DFT results

r²SCAN+rVV10 with HSE06 band edges run on c-BN(110) deposited on orthorhombic ThSe₂(100) finished: Ev(BN) - Ev(ThSe₂) = -1.25 eV, Ec(BN) - Ec(ThSe₂) = 3.49 eV